Computed values

1. NbP5O15 in P1: r²SCAN enthalpy of formation -2.27 eV/atom